Simulation summary

## Sc$_{4}$Bi$_{3}$Te [Cmmm]
r2SCAN+rVV10 results
σ$_{abs}$/V for a small spherical nanoparticle in water at λ = 400–700 nm: 12 μm²/μm³
σ$_{abs}$/V for a small spherical nanoparticle in water at λ = 700–1350 nm: 5.6 μm²/μm³

## CuZn15 [P-6m2]
r2SCAN results
σ$_{abs}$/V for a small spherical nanoparticle in water at λ = 400–700 nm: 4.8 μm²/μm³
σ$_{abs}$/V for a small spherical nanoparticle in water at λ = 700–1350 nm: 2.9 μm²/μm³

## CaYAg$_{2}$Ga$_{4}$ [Amm2]
r2SCAN results
σ$_{abs}$/V for a small spherical nanoparticle in water at λ = 400–700 nm: 15 μm²/μm³
σ$_{abs}$/V for a small spherical nanoparticle in water at λ = 700–1350 nm: 4.5 μm²/μm³

## Zr4BN [Imma]
r2SCAN results
σ$_{abs}$/V for a small spherical nanoparticle in water at λ = 400–700 nm: 20 μm²/μm³
σ$_{abs}$/V for a small spherical nanoparticle in water at λ = 700–1350 nm: 5.2 μm²/μm³

## AgCuGe$_{2}$Te$_{4}$ [Fmm2]
r2SCAN+rVV10 results
σ$_{abs}$/V for a small spherical nanoparticle in water at λ = 400–700 nm: 10 μm²/μm³
σ$_{abs}$/V for a small spherical nanoparticle in water at λ = 700–1350 nm: 6.0 μm²/μm³

## Ti2VGa [P4/mmm]
r2SCAN results
σ$_{abs}$/V for a small spherical nanoparticle in water at λ = 400–700 nm: 10 μm²/μm³
σ$_{abs}$/V for a small spherical nanoparticle in water at λ = 700–1350 nm: 4.5 μm²/μm³

## LaCuGa [P6$_{3}$/mmc]
r2SCAN results
σ$_{abs}$/V for a small spherical nanoparticle in water at λ = 400–700 nm: 25 μm²/μm³
σ$_{abs}$/V for a small spherical nanoparticle in water at λ = 700–1350 nm: 6.2 μm²/μm³

## Sr-Pd-Zn-Ga compound Sr2PdZnGa2 [Ibam]
r2SCAN results
σ$_{abs}$/V for a small spherical nanoparticle in water at λ = 400–700 nm: 28 μm²/μm³
σ$_{abs}$/V for a small spherical nanoparticle in water at λ = 700–1350 nm: 6.3 μm²/μm³